1. TlLu(PO4)2 (C2/m, No. 12): HSE06 magnetic moment 0.00 μB/atom
2. HgPdO3 (Cmmm, No. 65): r²SCAN atomic volume 12.5 A^3/atom
3. Fe3Co3Ge2 (Pn-3m): r²SCAN atomic volume 11.5 A^3/atom
4. ScPd2Be3 (P6/mmm, No. 191): PBEsol calculated density 6.11 g/cm^3, electronic DOS g(E_F) 0.59 per eV per atom
5. HgZn2S3 (Cmc21, No. 36): an optimally tuned hybrid (PBE-based, with a spin-orbit correction) calculated smallest vertical gap minus fundamental gap at the optimally tuned hybrid level 0.00 eV
6. L12 PdPt3: LAK calculated energy gap 0.00 eV
7. CaAuBi (F-43m, No. 216): PBEsol ΔE_f -0.74 eV/atom
8. LiReO2F4 (P-421m, No. 113): r2SCAN+rVV10 calculated density 5.28 g/cm^3, E_hull (compound itself excluded from the hull) -32 meV per atom, atomisation energy per atom 4.76 eV/atom
9. ScInSi2Se6 (R3, No. 146): G0W0@r2SCAN (with r2SCAN's spin-orbit coupling added) calculated E_g^dir (G0W0+SOC) 2.71 eV, calculated G₀W₀+SOC gap difference E_g(direct) − E_g(fundamental) 0.24 eV
10. LiCaAl4 (F-43m, No. 216): r²SCAN hyperbolic window width ΔE 0.00 eV, chroma C* 11, L* 80, a* (redness/greenness) 11, yellowness (b*) -2, lowest principal plasma energy 6.59 eV
11. brannerite-type MgV2O6 (C2/m, No. 12): r2SCAN+rVV10 low-frequency dielectric constant 16.7
12. KTaO3 (Pm-3m, No. 221), at 2 GPa: PET-OMAD-S (machine-learned potential) polycrystalline longitudinal sound velocity 7.168 km/s, polycrystalline shear wave velocity 4.156 km/s, Debye temperature from elastic constants 591.2 K [expt.: KTaO3 (Pm-3m) at ambient pressure: Debye temperature = 311 K (single crystal)]
13. Ti2CuAl (P4/mmm): r²SCAN (remark: doubtful) Fermi velocity averaged over the Fermi surface 2.476 10⁵ m/s
14. SnBiSbTe4 (C2/m), sheet, 2 layers: rVV10 calculated energy gap 0.39 eV
15. Ga3PAsSb (P3m1): SCAN calculated HOMO-LUMO gap 0.000 eV
16. CeHf2O6 (Pca21, No. 29): r2SCAN, for one domain at 0 K abs(d_33) 5.4 pC/N
17. NbRuAgAl (I-4m2): PET-OMat-S (machine-learned potential) lowest Γ-point phonon frequency excluding acoustic modes (imaginary reported as negative) 81.92 cm-1
18. BaPb2S3 (Pmmn, No. 59): r2SCAN+rVV10 atomic volume 28.6 A^3/atom
19. TiGe (P63/mmc, No. 194): r²SCAN ΔE_f -0.24 eV/atom
20. TiNbO4 (001) (P21/c, No. 14), 5.1 Å film: PBE specific surface energy 0.88 J/m2
21. CdIn2I8 (P-3, No. 147): rev-vdW-DF2 ΔE_f -0.43 eV/atom
22. SrCaS2 (R-3m, No. 166): r2SCAN+rVV10 calculated density 3.19 g/cm^3, E_hull (compound itself excluded from the hull) 13 meV per atom, atomisation energy per atom 5.05 eV/atom
23. tetragonal MgH2: LDA (remark: doubtful) mean linear thermal expansivity at 300 K 3.355 ppm/°C, CTE perpendicular to c at 300 K 1.815 ppm/°C, Grüneisen constant γ at 300 K 0.264
24. GeSi4 (R3m), +1% uniaxial strain along [0001]: GFN1-xTB (tight binding) calculated energy gap 0.40 eV [expt.: Si0.8Ge0.2 (alloy, amorphous): optical gap = 1.62 eV (film, hydrogenated (a-Si1-xGex:H), glow discharge)]